| Formula | Symmetry | Method | Result |
|---|---|---|---|
| ordered Pt2Sn0.5Si0.5 | R-3m | DFT-r2SCAN | number of electrons in occupied 5d states per Pt atom 9.0; E_F-referenced center of mass of the occupied Pt 5d partial DOS -3.68 eV; number of electrons in occupied 5s states per Sn atom 1.5; E_F-referenced center of mass of the occupied Sn 5s partial DOS -8.16 eV; number of electrons in occupied 5p states per Sn atom 2.7; E_F-referenced center of mass of the occupied Sn 5p partial DOS -4.04 eV |
| La4SnBiTe2 | P2/m | r2SCAN+rVV10 | number of electrons in occupied 5p states per Sn atom 3.0; E_F-referenced center of mass of the occupied Sn 5p partial DOS -1.32 eV; number of electrons in occupied 6s states per Bi atom 1.6; E_F-referenced center of mass of the occupied Bi 6s partial DOS -10.76 eV; number of electrons in occupied 6p states per Bi atom 3.7; E_F-referenced center of mass of the occupied Bi 6p partial DOS -2.22 eV |
| Mn3Zr2Ge | P63/mmc | DFT-r2SCAN | number of electrons in occupied 4d states per Zr atom 3.2; E_F-referenced center of mass of the occupied Zr 4d partial DOS -1.79 eV; number of electrons in occupied 3d states per Mn atom 5.7; E_F-referenced center of mass of the occupied Mn 3d partial DOS -2.57 eV; number of electrons in occupied 4s states per Ge atom 1.4; E_F-referenced center of mass of the occupied Ge 4s partial DOS -9.45 eV |
| SnGaPd4Mg2 | R-3m | DFT-r2SCAN | number of electrons in occupied 4d states per Pd atom 9.5; E_F-referenced center of mass of the occupied Pd 4d partial DOS -3.44 eV; number of electrons in occupied 4s states per Ga atom 1.3; E_F-referenced center of mass of the occupied Ga 4s partial DOS -7.22 eV; number of electrons in occupied 4p states per Ga atom 2.6; E_F-referenced center of mass of the occupied Ga 4p partial DOS -3.55 eV |
| Pt2PdV | I4/mmm | DFT-r2SCAN | number of electrons in occupied 3d states per V atom 3.7; E_F-referenced center of mass of the occupied V 3d partial DOS -2.06 eV; number of electrons in occupied 4d states per Pd atom 9.2; E_F-referenced center of mass of the occupied Pd 4d partial DOS -3.23 eV; number of electrons in occupied 5d states per Pt atom 8.9; E_F-referenced center of mass of the occupied Pt 5d partial DOS -3.65 eV |
| BaPt4Sn4 | P42/n | DFT-r2SCAN | number of electrons in occupied 5p states per Ba atom 6.0; E_F-referenced center of mass of the occupied Ba 5p partial DOS -14.25 eV; number of electrons in occupied 5d states per Pt atom 9.1; E_F-referenced center of mass of the occupied Pt 5d partial DOS -3.54 eV; number of electrons in occupied 5s states per Sn atom 1.5; E_F-referenced center of mass of the occupied Sn 5s partial DOS -7.78 eV |
| Zn2PtTi2 | I4/mmm | DFT-r2SCAN | number of electrons in occupied 3d states per Ti atom 3.0; E_F-referenced center of mass of the occupied Ti 3d partial DOS -1.81 eV; number of electrons in occupied 5d states per Pt atom 8.9; E_F-referenced center of mass of the occupied Pt 5d partial DOS -4.17 eV; number of electrons in occupied 3d states per Zn atom 10; E_F-referenced center of mass of the occupied Zn 3d partial DOS -7.55 eV |
| PtLaSi3 | I4mm | DFT-r2SCAN | number of electrons in occupied 3p states per Si atom 2.7; E_F-referenced center of mass of the occupied Si 3p partial DOS -4.16 eV |
| Zn8Co4Mg | I4/mmm | DFT-r2SCAN | number of electrons in occupied 3d states per Co atom 8.0; E_F-referenced center of mass of the occupied Co 3d partial DOS -2.24 eV; number of electrons in occupied 3d states per Zn atom 10; E_F-referenced center of mass of the occupied Zn 3d partial DOS -7.54 eV |
| SrIrIn4 | Cmcm | DFT-r2SCAN | number of electrons in occupied 5d states per Ir atom 8.2; E_F-referenced center of mass of the occupied Ir 5d partial DOS -2.27 eV; number of electrons in occupied 5s states per In atom 1.2; E_F-referenced center of mass of the occupied In 5s partial DOS -5.40 eV; number of electrons in occupied 5p states per In atom 2.1; E_F-referenced center of mass of the occupied In 5p partial DOS -2.86 eV |
| Mg2Au4InSn | R-3m | DFT-r2SCAN | number of electrons in occupied 5s states per Sn atom 1.7; E_F-referenced center of mass of the occupied Sn 5s partial DOS -7.53 eV; number of electrons in occupied 5p states per Sn atom 3.3; E_F-referenced center of mass of the occupied Sn 5p partial DOS -4.02 eV |
| RbKAs2O6 | C2/c | DFT-r2SCAN | number of electrons in occupied 4p states per Rb atom 6.0; centroid of the occupied Rb 4p PDOS (E_VBM = 0) -7.94 eV; number of electrons in occupied 3p states per K atom 6.0; centroid of the occupied K 3p PDOS (E_VBM = 0) -10.72 eV; number of electrons in occupied 4s states per As atom 0.5; centroid of the occupied As 4s PDOS (E_VBM = 0) -8.01 eV |
| AgRu3La6 | P21/m | DFT-r2SCAN | number of electrons in occupied 5d states per La atom 2.1; E_F-referenced center of mass of the occupied La 5d partial DOS -1.79 eV; number of electrons in occupied 4f states per La atom 0.2; E_F-referenced center of mass of the occupied La 4f partial DOS -1.68 eV; number of electrons in occupied 4d states per Ru atom 7.4; E_F-referenced center of mass of the occupied Ru 4d partial DOS -1.91 eV |
| MoWSeS3 | P3m1 | r2SCAN+rVV10 | number of electrons in occupied 5d states per W atom 5.0; centroid of the occupied W 5d PDOS (E_VBM = 0) -3.47 eV; number of electrons in occupied 4d states per Mo atom 5.1; centroid of the occupied Mo 4d PDOS (E_VBM = 0) -3.82 eV; number of electrons in occupied 4p states per Se atom 4.2; centroid of the occupied Se 4p PDOS (E_VBM = 0) -3.52 eV |
| Ga4IrNi3La2 | P-4m2 | DFT-r2SCAN | number of electrons in occupied 5d states per La atom 2.2; E_F-referenced center of mass of the occupied La 5d partial DOS -2.70 eV; number of electrons in occupied 4f states per La atom 0.2; E_F-referenced center of mass of the occupied La 4f partial DOS -1.74 eV; number of electrons in occupied 3d states per Ni atom 8.9; E_F-referenced center of mass of the occupied Ni 3d partial DOS -1.83 eV |
| RaLa2F8 | C2/m | DFT-r2SCAN | number of electrons in occupied 5d states per La atom 0.9; centroid of the occupied La 5d PDOS (E_VBM = 0) -1.87 eV; number of electrons in occupied 4f states per La atom 0.2; centroid of the occupied La 4f PDOS (E_VBM = 0) -1.09 eV; number of electrons in occupied 2p states per F atom 5.6; centroid of the occupied F 2p PDOS (E_VBM = 0) -1.10 eV |